Computed values

Q: What does r2SCAN give for tetragonal YFe4P2 (space group P42/mnm, #136)?
A: The on-site magnetic moment m_Y is -0.13 μB and the on-site magnetic moment m_Fe is 2.70 μB.

Task: estimate the r²SCAN+U result for trigonal HgCrAsO6 (space group P312, #149).
Answer: on-site magnetic moment m_Cr 1.11 μB and on-site magnetic moment m_O -0.05 μB

Task: estimate the r2SCAN result for Y2Sc2CSb2 (space group I4/mmm).
Answer: on-site magnetic moment m_Y 0.09 μB, on-site magnetic moment m_Sc 0.15 μB and on-site magnetic moment m_C -0.03 μB

Task: estimate the r²SCAN+rVV10 result for rhombohedral CaEuTe2 (space group R-3m, #166).
Answer: on-site magnetic moment m_Eu 6.90 μB and on-site magnetic moment m_Te -0.03 μB

Task: estimate the r2SCAN result for tetragonal CuGaCrSe4 (space group P4122, #91).
Answer: on-site magnetic moment m_Cu -0.13 μB, on-site magnetic moment m_Ga 0.03 μB and on-site magnetic moment m_Cr 2.83 μB

Task: estimate the r2SCAN result for Ga2CrPuO8 (space group Cmmm).
Answer: on-site magnetic moment m_Cr 1.66 μB and on-site magnetic moment m_Pu 2.24 μB

Task: estimate the r2SCAN result for Tl2Ca2PuO6 (space group C2/m).
Answer: on-site magnetic moment m_Pu 2.05 μB

Q: What does r2SCAN give for NbMo2Fe9 (space group R-3m)?
A: The on-site magnetic moment m_Nb is -0.60 μB and the on-site magnetic moment m_Mo is -0.06 μB.